Computed values

Crystal	Symmetry	Case	Theory	Remark	Defect formation energy [eV]
MgHf2C	P63/mmc	neutral Mg vacancy, 32-atom cell, from the pure elements	r2SCAN	-	2.08
Sn$_3$ZrS$_7$Se	Pm	neutral S vacancy (V$_{\mathrm{S}}$) (site 3 of 7), 36-atom simulation cell, with respect to the elemental phases	r2SCAN	doubtful: it includes the strain energy of another functional's geometry	1.73
In$_4$NAs$_3$	P$\bar{4}$m2	neutral N self-interstitial (N$_{\mathrm{i}}$), 32-atom simulation cell, with respect to the elemental phases	r2SCAN	-	0.74
Sn$_6$CuAu$_2$Ni$_3$	P$\bar{3}$1m	neutral Au self-interstitial (Au$_{\mathrm{i}}$), 36-atom simulation cell, with respect to the elemental phases	PBEsol	-	0.03
GaPO$_2$S$_2$	P1	neutral P on the Ga site (P$_{\mathrm{Ga}}$), 36-atom simulation cell, with respect to the elemental phases	PBEsol	-	2.57
Ir$_2$Nb$_3$Ti$_3$	R32	neutral Nb vacancy (V$_{\mathrm{Nb}}$), 32-atom simulation cell, with respect to the elemental phases	r2SCAN	-	2.95
NbSi$_7$C$_8$	P$\bar{4}$m2	neutral Nb vacancy (V$_{\mathrm{Nb}}$), 64-atom simulation cell, with respect to the elemental phases	optB88-vdW	doubtful: it includes the strain energy of another functional's geometry	2.11
CuCaO$_2$	P4/mmm	neutral Ca vacancy (V$_{\mathrm{Ca}}$), Ca-rich growth conditions	r2SCAN	-	7.25
AlWB	Cmcm	neutral Al vacancy (V$_{\mathrm{Al}}$), Al-rich growth conditions	r2SCAN	-	0.72
La2RuAgN	P4/mmm	neutral Ru vacancy, Ru-rich	r2SCAN	-	2.07
InGa6P4As3	Cm	neutral P vacancy (site 2 of 4), 42-atom cell, from the pure elements	r²SCAN+D3(BJ)	-	3.92
Nb3B3C	Cmcm	neutral B vacancy, site 4c at 0 0.48 0.25, B-rich	r2SCAN	-	1.08